{"formula": "CuBSe2(110)/MgTiO3(10-14)", "xc": "r2SCAN+rVV10 with HSE06 band edges", "valence band lineup (CuBSe2 measured from MgTiO3) [eV]": 3.33, "conduction band lineup (CuBSe2 measured from MgTiO3) [eV]": 0.411}